Computed values

Crystal  Space group  Case  Theory  IP of the freestanding monolayer [eV]  Vacuum level difference across the freestanding monolayer [eV]  Theoretical bandgap difference ΔE<sub>g</sub> (isolated layer minus bulk crystal) [eV]  net sheet magnetisation of a free-standing layer [μB per nm²]  Exfoliation energy [meV Å⁻²]
Zn<sub>2</sub>In<sub>2</sub>S<sub>5</sub>  R3m, no. 160  orbitals: In S Zn  r2SCAN+rVV10  5.40  3.68  -0.37  0  55.3